Calculated properties

Compound  Space group  Functional  max. thickness-shear k² [%]  Largest effective transverse piezoelectric coefficient of a clamped film [C m⁻²]  Largest energy harvesting figure of merit e31,f²/ε [GPa]
Zn₃BeSe₄  I4̄2m, No. 121  r²SCAN  0.0  0.04  0
Ca₂ZnSb₂  Cmc2₁, No. 36  r²SCAN+rVV10 and r²SCAN  27.2  1.65  11.6
Y₃CuGeSe₇  P6₃, No. 173  r²SCAN  25.2  1.57  12.6
BiAs2S4  P1  r²SCAN+rVV10 and r²SCAN  28.3  1.07  5.5